Calculated properties

compound, symmetry, method, resistivity due to electron-phonon scattering at 300 K [μΩ cm], electron mean free path due to electron-phonon scattering at 300 K [nm]
Co4Ni4Pd, I4/mmm, "phonons alone in PBEsol, with the spins held in order, at 300 K", 2.34, 65.4